First-principles data

Sc4SnAsTe2 (#10)
functional: HSE06
volume: 24.1 Å^3/atom

AgRhF6 (P21/c)
functional: HSE06
electronic contribution to the dielectric constant: 3.92
index of refraction (n): 1.98
birefringence: 0.457
sub-bandgap reflectance: 0.108
electronic polarizability: 13.1 Å³ per formula unit